Simulation summary

1. lithium aluminum sulfide (LiAlS2) (No. 33), wavelength: 1064: crystal optics for second-harmonic generation (r2SCAN's bands, shifted to HSE06's gap) birefringence value (Δn) at λ = 1064 nm 0.032, shortest phase-matching SHG output wavelength 661 nm